Simulation summary

Within DFT-r2SCAN, Cd2BeO3 in C2/c, #15 is found to have a cell volume per atom of 12.6 Å³/atom.
Within DFT-HSE06, Fe6O7F5 in P1, #1 is found to have a size of the largest magnetic moment inside any iron atomic sphere of 3.95 μ_B and a size of the largest magnetic moment inside any oxygen atomic sphere of 0.17 μ_B.
Mg3Ni2Ge in Fd-3m, #227 was studied in DFT-r2SCAN, where its interband contribution to ε_2 at 3 eV equals 14 and its interband contribution to ε_2 at 5 eV equals 5.7.
Electrons in BiMg2VO6 in Cmcm was studied in r2SCAN with spin–orbit coupling, where its peak τ-scaled power factor σS²/τ at 300 K equals 10 ×10¹⁰ W/(m K² s), its peak τ-scaled power factor σS²/τ at 600 K equals 18 ×10¹⁰ W/(m K² s) and its peak τ-scaled power factor σS²/τ at 900 K equals 21 ×10¹⁰ W/(m K² s).
Within DFT-HSE06, LaBiO2S in P21/m, #11 is found to have a formation energy from the elements of -2.08 eV/atom.
S_i diffusion in zinc oxide in P63mc, #186 (wurtzite, net charge 0) was studied in DFT-HSE06, where its migration barrier for 3D diffusion equals 0.82 eV.
BaCo2As2 in I4/mmm, #139 was studied in DFT (LDA), where its cell volume per atom equals 18.3 Å³/atom.
Ca2HfTiO6 in P4/mbm, #127 was studied in G0W0+BSE, where its index of refraction at 589 nm (excitons included) equals 2.184.
RbCeTeS in R3m was studied in DFT-HSE06, where its computed energy gap equals 2.36 eV.
PdGa on AlGaN2(10-10) was studied in DFT-r2SCAN, where its γ_int equals 1.78 J/m2.
CuOF2 in C2/m, #12 was studied in r2SCAN+rVV10, where its V_zz at the Cu nucleus equals -18.1 ×10²¹ V/m², its copper electric field gradient (EFG) asymmetry parameter equals 0.18, its absolute value of the nuclear quadrupole coupling constant of copper equals 96.2 MHz, its maximum copper nuclear quadrupole resonance (NQR) frequency equals 48.4 MHz, its V_zz at the O nucleus equals 14.3 ×10²¹ V/m² and its oxygen electric field gradient (EFG) asymmetry parameter equals 0.02.
Within r2SCAN+rVV10, BGSe (010) in Pc, #7 (terminated by a half layer of Se, with BaGaSe beneath, from the bulk band edges) is found to have a surface ionization energy of 6.16 eV.